When MnFe2Co (Cmmm) is calculated with MEAM (force field), the cell volume (8 atoms) is 93.57 Å³. When VAgCs2S4 (Fddd) is calculated with DFT-r2SCAN, the cell volume is 2024 Å³, the number of atoms in the cell is 64 and the volume per atom is 31.62 Å³. We ran r2SCAN+SOC on GaAuLa (Imm2) and found that its cell volume (12 atoms) is 277.0 Å³. We ran DFT-HSE06 on La4SrON4 (I4) and found that its cell volume (Z = 2) is 367.2 Å³. When OsTi2 (P-3m1) is calculated with SevenNet-l3i5 (machine-learned potential), the cell volume (Z = 2) is 92.66 Å³. We ran vdW-DF3-opt2 on Pb4V2O4(Se2O5)(SeO3)4 (Fdd2) and found that its cell volume is 3944 Å³, its number of atoms in the cell is 264 and its volume per atom is 14.94 Å³. We ran DFT-r2SCAN on GaAuCuMg3Y3 (P-6) and found that its cell volume is 200.1 Å³ and its number of atoms in the cell is 9. We ran DFT-HSE06 on ScNb3O6 (R32) and found that its cell volume (hexagonal axes) is 356.1 Å³ and its number of formula units Z is 3. We ran DFT-r2SCAN on PuTl4O5 (I4/m) and found that its cell volume (20 atoms) is 384.6 Å³. When Al2YLuO6 (Fm-3m) is calculated with MACE-MPA-0 (machine-learned potential), the cell volume is 400.1 Å³ and the number of atoms in the cell is 40. When SrLa2O4 (I4/mmm) is calculated with DFT-r2SCAN, the cell volume (14 atoms) is 257.7 Å³. When Mg3GeN (Pm-3m) is calculated with MS2, the cell volume is 75.84 Å³ and the number of atoms in the cell is 5.